trigonal NbReSeTe₃ in P3m1 by r²SCAN+rVV10 → unit cell volume 150.6 Å³, number of formula units Z 1
chalcopyrite ZnGeP2 in I-42d by r²SCAN+D3 → volume of the conventional unit cell (Z = 4) 313.4 Å³, volume per atom 19.59 Å³
tetragonal AlBaFSi in P4/nmm by DFT (r2SCAN) → unit cell volume (Z = 2) 174.5 Å³, volume per atom 21.81 Å³
hexagonal Al₂B₆Li in P6/mmm by DFT (PBEsol) → volume of the conventional unit cell (Z = 1) 74.59 Å³
tetragonal BaO₆V₄ in P4/mmm by DFT (r2SCAN) → volume of the conventional unit cell 120.3 Å³, number of formula units Z 1
V2Se3S in Pm by r²SCAN+rVV10 → volume of the unit cell 117.9 Å³, number of atoms in the cell 6
hexagonal Cu₆PtRh in P-6m2 by DFT (PBE) → unit cell volume (Z = 1) 101.9 Å³
tetragonal Bi₂BrClO₈Sb₄ in I4/mmm by DFT (PBEsol) → unit cell volume 521.1 Å³, number of atoms in the cell 32
Ta3NbPt in Cm by DFT (r2SCAN) → unit cell volume (10 atoms) 172.6 Å³
MgC2 in I4/mmm by CHGNet 0.3.0 (machine-learned potential) → volume of the conventional unit cell 73.85 Å³, number of atoms in the cell 6
tetragonal CdO₄Sn₃ in P4mm by MACE-MPA-0+D3(BJ) (machine-learned potential) → cell volume 141.8 Å³, number of formula units Z 1
In3BN3P in P3m1 by DFT (r2SCAN) → conventional cell volume (Z = 1) 118.6 Å³
orthorhombic AlCaMg in Cmcm by DFT (r2SCAN) → volume of the conventional unit cell (24 atoms) 583.7 Å³
monoclinic BrKO₃ in P2₁/m by DFT (r2SCAN) → unit cell volume (Z = 2) 182.3 Å³
chalcopyrite AlAs₂In by r²SCAN+rVV10 → volume of the conventional unit cell (16 atoms) 402.9 Å³
tetragonal As₃Be₄Na₄P in I4mm by DFT (PBEsol) → conventional cell volume 400.4 Å³, number of formula units Z 2
tetragonal LiUO₂(PO₄)·4H₂O in P4/n by r²SCAN+rVV10 → unit-cell volume (42 atoms) 424.6 Å³
trigonal tungsten(IV) sulfide (WS₂) in P31m by DFT (PBE) → volume of the conventional unit cell 391.3 Å³, number of atoms in the cell 18, volume per atom 21.74 Å³
tetragonal C₄Nb₄Ta in I4/m by DFT (PBEsol) → unit cell volume (Z = 2) 216.3 Å³
orthorhombic CoGeLiO₄ in Imma by r²SCAN+U → unit cell volume (Z = 4) 260.7 Å³, volume per atom 9.310 Å³
tetragonal As₅Ca₂Pd₆ in I4/mmm by DFT (r2SCAN) → unit cell volume (26 atoms) 478.7 Å³
cubic Mg₂Y in Fd-3m by DFT (PBEsol) → unit cell volume (Z = 8) 607.6 Å³, volume per atom 25.32 Å³
Mn4GeSe8 in F-43m by DFT (r2SCAN) → conventional cell volume (52 atoms) 1168 Å³
CrGeS3 in R-3 by r²SCAN+rVV10 → cell volume (hexagonal axes) 581.1 Å³, number of formula units Z 6